ThIr5 (P6/mmm); r²SCAN; calculated band gap 0.00 eV; vs lab value: band gap = 0 eV (D2_d, a metal, no gap)
3C-SiC (F-43m); MS2; mean electron mass 0.29 m_e; vs lab value: electron mass = 0.31 m_e (zincblende)
InAs, doped with 10^18.85 cm⁻³ Be, grown at 900 °C with anion share 0.5; VASP (PBEsol); log10 of the holes per cm³ 18.88; log10 of the compensating charge per cm³ 15.65; supersaturation -0.599 eV
silver-doped ZnTe with a dopant concentration of 10^20.7 cm⁻³, annealed at 500 °C after growth at 1000 °C, an anion share of 1 and a hydrogen partial pressure of 10^−1 bar; HSE (33% exact exchange) defect energies in mass action; log10 of the holes per cm³ 20.07; log10 of the compensating charge per cm³ 19.3